First-principles data

GGA-PBEsol predicts that PdAuInSb (space group P3m1) has an in-plane ρ_0 × λ (⊥ c) of 12.00 10⁻¹⁶ Ω m² and a (ρλ)_c of 16.43 10⁻¹⁶ Ω m².
r2SCAN meta-GGA predicts that MoTiC (space group R3m) has an in-plane ρ_0 × λ (⊥ c) of 14.87 10⁻¹⁶ Ω m² and a (ρλ)_c of 12.24 10⁻¹⁶ Ω m².
r2SCAN meta-GGA predicts that α-Ti (space group P63/mmc) has an in-plane ρ_0 × λ (⊥ c) of 13.03 10⁻¹⁶ Ω m² and a (ρλ)_c of 10.61 10⁻¹⁶ Ω m².
GGA-PBEsol predicts that MoNbGe4 (space group P4/mmm) has an in-plane ρ_0 × λ (⊥ c) of 16.33 10⁻¹⁶ Ω m², a (ρλ)_c of 54.71 10⁻¹⁶ Ω m², a VRH Poisson's ratio of 0.187, a longitudinal sound speed in the polycrystalline material of 6.315 km/s, a shear sound speed (polycrystalline) of 3.918 km/s and a θ_D from the mean sound velocity of 517.2 K.
GGA-PBEsol predicts that YB2 (space group P6/mmm) (on the lattice of LuB2) has an in-plane ρ_0 × λ (⊥ c) of 9.805 10⁻¹⁶ Ω m² and a (ρλ)_c of 14.23 10⁻¹⁶ Ω m².
DFT-LDA gives Al2AgTi (space group P3m1) an in-plane ρ_0 × λ (⊥ c) of 9.774 10⁻¹⁶ Ω m² and a (ρλ)_c of 13.96 10⁻¹⁶ Ω m².
GGA-PBEsol predicts that Ca2N (space group R-3m) (at 2 GPa) has an in-plane ρ_0 × λ (⊥ c) of 21.09 10⁻¹⁶ Ω m² and a (ρλ)_c of 195.5 10⁻¹⁶ Ω m².
GGA-PBEsol gives fluorite-type cobalt disilicide (space group Fm-3m) (ε_[001] = +0.75%, uniaxial) an in-plane ρ_0 × λ (⊥ c) of 9.354 10⁻¹⁶ Ω m², a (ρλ)_c of 9.180 10⁻¹⁶ Ω m², an E_strain of 0.302 meV per atom and an axial stress under uniaxial loading (tensile positive) of 1.034 GPa.
GGA-PBEsol gives hcp Sc (space group P63/mmc) an in-plane ρ_0 × λ (⊥ c) of 13.60 10⁻¹⁶ Ω m², a (ρλ)_c of 5.106 10⁻¹⁶ Ω m², a VRH Poisson's ratio of 0.249, a longitudinal sound speed in the polycrystalline material of 5.719 km/s, a shear sound speed (polycrystalline) of 3.307 km/s and a θ_D from the mean sound velocity of 380.7 K. Experiment gives it a Poisson's ratio of 0.279 (hcp, α, 298 K), a longitudinal speed of sound of 5.57 km/s, a transverse speed of sound of 3.07 km/s and a Debye temperature of 360 K (hcp).
WC gives white tin (tin) (ε_biax = +2.4% in the (001) plane, all other strains zero) an in-plane ρ_0 × λ (⊥ c) of 7.981 10⁻¹⁶ Ω m², a (ρλ)_c of 9.489 10⁻¹⁶ Ω m² and an average in-plane normal stress (+ tensile, − compressive) of 2.615 GPa.
DFT-LDA gives Y2B (space group R-3m) an in-plane ρ_0 × λ (⊥ c) of 9.370 10⁻¹⁶ Ω m² and a (ρλ)_c of 16.29 10⁻¹⁶ Ω m².
GGA-PBEsol gives silver (ε_biax = -2% in the (001) plane) an in-plane ρ_0 × λ (⊥ c) of 8.351 10⁻¹⁶ Ω m², a (ρλ)_c of 8.268 10⁻¹⁶ Ω m² and an average in-plane normal stress (+ tensile, − compressive) of -2.091 GPa.
r2SCAN meta-GGA gives AlZrC2 (space group R-3m) (on the lattice of HfZrC2) an in-plane ρ_0 × λ (⊥ c) of 8.386 10⁻¹⁶ Ω m² and a (ρλ)_c of 11.42 10⁻¹⁶ Ω m².
GGA-PBEsol gives γ-titanium aluminide (at 4 gigapascals) an in-plane ρ_0 × λ (⊥ c) of 7.800 10⁻¹⁶ Ω m² and a (ρλ)_c of 9.892 10⁻¹⁶ Ω m².
r2SCAN meta-GGA predicts that Ag2CuIn (space group P-6m2) has an in-plane ρ_0 × λ (⊥ c) of 11.07 10⁻¹⁶ Ω m² and a (ρλ)_c of 9.811 10⁻¹⁶ Ω m².
GGA-PBE predicts that indium (space group I4/mmm) (at 1 gigapascals) has an in-plane ρ_0 × λ (⊥ c) of 7.106 10⁻¹⁶ Ω m² and a (ρλ)_c of 7.744 10⁻¹⁶ Ω m².
GGA-PBEsol gives AlB2-type niobium diboride (space group P6/mmm) (ε_[0001] = +0.5%, uniaxial) an in-plane ρ_0 × λ (⊥ c) of 6.001 10⁻¹⁶ Ω m², a (ρλ)_c of 6.079 10⁻¹⁶ Ω m², an E_strain of 0.237 meV per atom and an axial stress under uniaxial loading (tensile positive) of 1.901 GPa.
optB88-vdW predicts that lithium metal (space group Im-3m) (ε_biax = -4.5% in the (001) plane, all other strains zero) has an in-plane ρ_0 × λ (⊥ c) of 8.767 10⁻¹⁶ Ω m², a (ρλ)_c of 8.825 10⁻¹⁶ Ω m², an E_strain of 8.542 meV per atom and an average in-plane normal stress (+ tensile, − compressive) of -1.498 GPa.
r2SCAN meta-GGA predicts that B2 cobalt aluminide (ε_biax = +1.6% in the (001) plane, all other strains zero) has an in-plane ρ_0 × λ (⊥ c) of 18.34 10⁻¹⁶ Ω m², a (ρλ)_c of 21.64 10⁻¹⁶ Ω m², an E_strain of 8.189 meV per atom and an average in-plane normal stress (+ tensile, − compressive) of 6.967 GPa.
GGA-PBE gives B2 AuLu (space group Pm-3m) (ε_biax = +3% in the (001) plane) an in-plane ρ_0 × λ (⊥ c) of 11.11 10⁻¹⁶ Ω m², a (ρλ)_c of 13.03 10⁻¹⁶ Ω m² and an average in-plane normal stress (+ tensile, − compressive) of 4.575 GPa.
GGA-PBEsol predicts that Re2Nb (space group I4/mmm) has an in-plane ρ_0 × λ (⊥ c) of 5.362 10⁻¹⁶ Ω m² and a (ρλ)_c of 6.759 10⁻¹⁶ Ω m².
r2SCAN meta-GGA gives tetragonal LaC2 (space group I4/mmm) (+2% biaxial strain in the (001) plane) an in-plane ρ_0 × λ (⊥ c) of 15.62 10⁻¹⁶ Ω m² and a (ρλ)_c of 9.346 10⁻¹⁶ Ω m².
GGA-PBEsol gives TiWN2 (space group P-6m2) an in-plane ρ_0 × λ (⊥ c) of 27.30 10⁻¹⁶ Ω m² and a (ρλ)_c of 73.57 10⁻¹⁶ Ω m².
GGA-PBEsol predicts that D022-Ga3Ti (ε_biax = +1% in the (001) plane) has an in-plane ρ_0 × λ (⊥ c) of 14.08 10⁻¹⁶ Ω m², a (ρλ)_c of 15.15 10⁻¹⁶ Ω m², an E_strain of 2.609 meV per atom and an average in-plane normal stress (+ tensile, − compressive) of 2.565 GPa.